DFT results

cubic Ca$_8$Zr$_7$TiF$_{48}$ in Fm$\bar{3}$m / PBE0 / volume of the conventional unit cell (256 atoms) 4936 Å³
cubic AgMgAuSn in F$\bar{4}$3m / revPBE / conventional cell volume (16 atoms) 328.1 Å³
rhombohedral WTi$_3$ in R$\bar{3}$m / EAM (force field) / cell volume V (hexagonal axes, Z = 3) 207.1 Å³
tetragonal La$_2$InGa$_4$Al$_3$ in P$\bar{4}$m2 / DFT-r2SCAN / unit-cell volume (10 atoms) 215.0 Å³ / volume per atom 21.50 Å³